LiZrNiIn [F-43m] (temperature: 300) was studied in derived from AMSET without the carriers' screening of phonons (r2SCAN's bands fitted to HSE06's, with spin-orbit coupling), and from the phonons' Boltzmann equation (r2SCAN), where its p-type zT_max at 600 K with κ_lat extrapolated from 300 K equals 0.65.

Within DFT-PBEsol, rubidium hexafluorobromate (RbBrF6) [R-3m] is found to have a softest optical mode frequency at q = 0 (negative if unstable) of -33.62 1/cm.